Computed values

TlNiSO4 in P2_1/m by r2SCAN+U => m_e* at 2° from a 0.29 mₑ, m_e* along b 2.1 mₑ, electron effective mass in a direction tilted 2 degrees from the perpendicular to the ab plane 3.3 mₑ